Simulation summary

DFT-r2SCAN predicts that Cr3FeB2 [Fmm2, orthorhombic] has an enthalpy of formation of -0.18 eV per atom.

DFT-HSE06 gives ZnTa2O6 [P-3] an enthalpy of formation of -2.56 eV per atom.